1. Bi2 Cs1 Na1 Pd1 in Cmcm, no. 63: r2SCAN+rVV10 electrons per atom (filled shells, Cs 5p) 6.0, band centre from the valence band top (filled shells, Cs 5p) -9.30 eV, electrons per atom (filled shells, Pd 4d) 9.4, band centre from the valence band top (filled shells, Pd 4d) -2.32 eV, electrons per atom (filled shells, Bi 6s) 1.8, band centre from the valence band top (filled shells, Bi 6s) -10.51 eV
2. Fe5CoPt2 in I4/mmm: DFT (r2SCAN) electrons per atom (filled shells, Fe 3d) 6.6, band centre from the Fermi level (filled shells, Fe 3d) -3.27 eV, electrons per atom (filled shells, Co 3d) 7.8, band centre from the Fermi level (filled shells, Co 3d) -2.67 eV, electrons per atom (filled shells, Pt 5d) 9.0, band centre from the Fermi level (filled shells, Pt 5d) -4.27 eV